DFT results

According to r²SCAN, CaNiGe2 (space group Cmcm) has a Ca-site Vzz of 1.26 ×10²¹ V/m², an asymmetry parameter of the electric field gradient at Ca of 0.49, a magnitude of CQ(Ca) of 1.24 MHz, a highest-frequency Ca NQR line of 0.259 MHz, a Ni-site Vzz of 2.58 ×10²¹ V/m² and an asymmetry parameter of the electric field gradient at Ni of 0.93.
At the r²SCAN level, Ni2Zn3Si (space group Fd-3m) shows a frequency of the highest phonon mode of 456 cm^-1, a mean vibrational frequency of 189 cm^-1, a Debye temperature from the mean phonon frequency of 362 K, a width of the widest forbidden frequency range between phonon bands of 110 cm^-1, a phonon zero-point energy EZP of 35.1 meV per atom and a heat capacity per unit mass at constant volume and 298 K of 0.404 kJ/(kg K).
In the lab, SiO2 (P41212) shows a formation enthalpy of -909.5 kJ/mol, or -3.142 eV/atom (α-cristobalite, 298 K). According to r²SCAN, α-cristobalite silica has a ΔHf of -3.0 eV per atom.
According to r²SCAN+rVV10, Ir2SnS5 (space group P2/m) has a stiffness matrix element C11 of 213 GPa, a stiffness matrix element C12 of 59.2 GPa, a stiffness matrix element C13 of 14.6 GPa, a stiffness matrix element C22 of 230 GPa, a stiffness matrix element C23 of 21.3 GPa and a stiffness matrix element C33 of 43.9 GPa.
At the r²SCAN level, the (010) surface of ZrSSe (space group Pnma) (7.7 Å thin film) shows a surface electron affinity χ of 4.6 eV.
According to HSE, Ca2Ba3Ge2N6 (space group C2/c) has a high-frequency relative permittivity of 5.13, a refractive index of 2.26, a birefringence of 0.038, a sub-bandgap reflectance of 0.150 and an electronic polarizability of 32.7 Å³ per formula unit.
At the r²SCAN+rVV10 level, amorphous Al95Zr5 oxide (remark: a learned potential made the glass; this method failed its lab check; its conductivities tend to be low) shows an Allen-Feldman thermal conductivity at 300 K of 1.51 W/mK and a heat diffusivity at 300 K of 0.609 mm²/s.
According to r²SCAN+rVV10, P6_3/mmc Lu(10-10) on Pm-3m RbAu(110) (remark: this method failed a lab check: work of separation) has a W_sep of 1.63 J/m^2.
According to HSE06+SOC, CB electrons in CdMgTeSe (space group R3m) has a thermopower S with 1e+18 carriers/cm³ at 300 K of -263 uV/K, a thermopower S with 1e+19 carriers/cm³ at 300 K of -100 uV/K and a thermopower S with 1e+20 carriers/cm³ at 300 K of -27 uV/K.
At the r²SCAN+SOC level, antiperovskite InCo3N shows a spin contribution to the magnetization of 0.69 T.
At the r²SCAN level, GaNiSc2 (space group P4/mmm) shows a shear modulus G of 45.5 GPa, a tensile modulus of 118 GPa, a Poisson ratio of 0.30, a density of 5.29 g/cm3, a bulk modulus under hydrostatic loading of 99.0 GPa and a universal elastic anisotropy index of 1.1.
At the r²SCAN with HSE06 band edges level, a native lanthanum interstitial in lanthanum disilicate (space group P1) shows a charge-state transition level (+2/+3) referenced to the VBM of 4.48 eV and a charge-state transition level (+2/+3) under the CBM of 1.68 eV.
According to HSE, the (110) surface of ordered Sr0.5Ca1.5Zn (space group P4mm) (7.9 Å thin film) has a calculated energy band gap of 0.0 eV.
At the HSE level, SrHfSb (space group I4/mmm) shows a calculated energy band gap of 0.0 eV.
According to r²SCAN and r²SCAN+rVV10, cinnabar (mercury sulfide) (remark: signs depend on the cell's orientation) has an electrooptic constant r11 of 4.70 pm/V and an electrooptic constant r41 of -1.21 pm/V.
At the r²SCAN+rVV10 level, amorphous Si95Al5 oxynitride with 85% N (remark: a learned potential made the glass; this method failed its lab check; its conductivities tend to be low) shows an Allen–Feldman thermal conductivity κAF at T = 100 K of 0.491 W/mK, an Allen–Feldman thermal conductivity κAF at T = 150 K of 0.802 W/mK, an Allen–Feldman thermal conductivity κAF at T = 200 K of 1.04 W/mK, an Allen–Feldman thermal conductivity κAF at T = 250 K of 1.23 W/mK, an Allen–Feldman thermal conductivity κAF at T = 400 K of 1.55 W/mK and an Allen–Feldman thermal conductivity κAF at T = 500 K of 1.66 W/mK.